First-principles data

La6GeSb2 (space group No. 38) by r2SCAN+rVV10 -> total spin moment 2.01 μB/formula unit
iron palladium (FePd) (space group No. 221) by LDA (remark: not the ground state) -> total spin moment 3.32 μB/formula unit
PdPtFeTa (space group No. 119) by HSE06 (remark: another spin order may be lower) -> total spin moment 2.15 μB/formula unit
La3In (space group Pmmn) by r²SCAN -> total spin moment 0.00 μB/formula unit